Computed values

Crystal; Symmetry; Functional; Result
ordered PbSe0.5Te0.5; P4mm, No. 99; GFN1-xTB (tight binding); "volume of the unit cell (4 atoms) 115.8 Å³; volume per atom 28.94 Å³"
TiTa2CrN4; R3m; PBEsol; "cell volume (hexagonal axes) 232.4 Å³; number of formula units Z 3"